DFT results

When CrTiMoO$_6$ (P4$_2$nm) (at a temperature of 300 K) is calculated with r2SCAN+U, the frequency below which heat is carried (50%) is 94 cm-1 and the frequency below which heat is carried (90%) is 253 cm-1.
We ran DFT (r2SCAN) on BaTe$_3$O$_7$ (P2$_1$/c) (at a temperature of 300 K) and found that its frequency below which heat is carried (50%) is 33 cm-1 and its frequency below which heat is carried (90%) is 254 cm-1.
When YAlSe$_3$ (Pm) (at a temperature of 600 K) is calculated with r2SCAN+rVV10, the frequency below which heat is carried (50%) is 61 cm-1 and the frequency below which heat is carried (90%) is 152 cm-1.
We ran r2SCAN+rVV10 on NaSnN (P6$_3$mc) (at a temperature of 600 K) and found that its frequency below which heat is carried (50%) is 94 cm-1 and its frequency below which heat is carried (90%) is 157 cm-1.
When Ba$_3$CaFe$_2$O$_9$ (P6$_3$/mmc) (at a temperature of 600 K) is calculated with r2SCAN+U, the frequency below which heat is carried (50%) is 60 cm-1 and the frequency below which heat is carried (90%) is 305 cm-1.
When GdOF (R-3m) (at 300 K) is calculated with DFT (r2SCAN), the frequency below which heat is carried (50%) is 68 cm-1 and the frequency below which heat is carried (90%) is 183 cm-1.
When VCr$_2$Ga (Ama2) (at a temperature of 600 K) is calculated with DFT (r2SCAN), the frequency below which heat is carried (50%) is 121 cm-1 and the frequency below which heat is carried (90%) is 203 cm-1.
When anticotunnite Li$_2$S (at a temperature of 300 K) is calculated with DFT (r2SCAN), the frequency below which heat is carried (50%) is 74 cm-1 and the frequency below which heat is carried (90%) is 229 cm-1.
When EuZnSbF (P4/nmm) (at 300 K) is calculated with DFT (r2SCAN), the frequency below which heat is carried (50%) is 44 cm-1 and the frequency below which heat is carried (90%) is 87 cm-1.
We ran DFT (r2SCAN) on La3BS6 (Cmc21) (at 600 K) and found that its frequency below which heat is carried (50%) is 37 cm-1 and its frequency below which heat is carried (90%) is 110 cm-1.
We ran r2SCAN+rVV10 on Ge2Se3 (R-3m) (at 300 K) and found that its frequency below which heat is carried (50%) is 53 cm-1 and its frequency below which heat is carried (90%) is 116 cm-1.
When hexagonal LiZnSb (P6$_3$mc) (at a temperature of 300 K) is calculated with DFT (r2SCAN), the frequency below which heat is carried (50%) is 47 cm-1 and the frequency below which heat is carried (90%) is 102 cm-1.
We ran r2SCAN+U on Ba$_4$Mn$_3$ScO$_{12}$ (R$\bar{3}$m) (at a temperature of 300 K) and found that its frequency below which heat is carried (50%) is 57 cm-1 and its frequency below which heat is carried (90%) is 203 cm-1.
We ran r2SCAN+U on MgMnGe$_2$O$_6$ (C2/c) (at a temperature of 600 K) and found that its frequency below which heat is carried (50%) is 67 cm-1 and its frequency below which heat is carried (90%) is 214 cm-1.
When MnNb$_4$O$_{12}$ (P1) (at a temperature of 300 K) is calculated with r2SCAN+U, the frequency below which heat is carried (50%) is 61 cm-1 and the frequency below which heat is carried (90%) is 125 cm-1.
We ran DFT (r2SCAN) on NaHoS$_2$ (R$\bar{3}$m) (at a temperature of 300 K) and found that its frequency below which heat is carried (50%) is 68 cm-1 and its frequency below which heat is carried (90%) is 133 cm-1.
When Ni$_8$GeSi$_7$ (P$\bar{1}$) (at a temperature of 300 K) is calculated with DFT (r2SCAN), the frequency below which heat is carried (50%) is 73 cm-1 and the frequency below which heat is carried (90%) is 135 cm-1.
We ran DFT (r2SCAN) on KNaLaTaO$_5$ (P4/nmm) (at a temperature of 300 K) and found that its frequency below which heat is carried (50%) is 46 cm-1 and its frequency below which heat is carried (90%) is 309 cm-1.
When Sr$_2$ScAlO$_5$ (Ima2) (at a temperature of 300 K) is calculated with DFT (r2SCAN), the frequency below which heat is carried (50%) is 69 cm-1 and the frequency below which heat is carried (90%) is 401 cm-1.
When Na$_3$Gd(CO$_3$)$_3$ (Ama2) (at a temperature of 300 K) is calculated with DFT (r2SCAN), the frequency below which heat is carried (50%) is 48 cm-1.
We ran DFT (r2SCAN) on SnGe$_3$O$_8$ (Immm) (at a temperature of 600 K) and found that its frequency below which heat is carried (50%) is 109 cm-1 and its frequency below which heat is carried (90%) is 324 cm-1.
When Rb2Al2Sb2O7 (P-3m1) (at 600 K) is calculated with DFT (r2SCAN), the frequency below which heat is carried (50%) is 54 cm-1 and the frequency below which heat is carried (90%) is 202 cm-1.
When LaSeCl (Pnma) (at a temperature of 600 K) is calculated with r2SCAN+rVV10, the frequency below which heat is carried (50%) is 54 cm-1 and the frequency below which heat is carried (90%) is 120 cm-1.
We ran DFT (r2SCAN) on Na$_2$ZnSiO$_4$ (Pc) (at a temperature of 300 K) and found that its frequency below which heat is carried (50%) is 54 cm-1 and its frequency below which heat is carried (90%) is 133 cm-1.